Na5PrW4O16 [I41/a], temperature: 300 by DFT-r2SCAN -> four-phonon scattering fraction for heat-carrying modes at 300 K from the Boltzmann transport equation with r2SCAN 21 %, phonon mean free path at which the normalized cumulative κL reaches 0.5 (BTE with r2SCAN, T = 300 K) 5.1 nm
ZrNI [No. 14], temperature: 300 by r²SCAN+rVV10 -> four-phonon scattering fraction for heat-carrying modes at 300 K from the Boltzmann transport equation with r2SCAN 10 %, phonon mean free path at which the normalized cumulative κL reaches 0.5 (BTE with r2SCAN, T = 300 K) 16.7 nm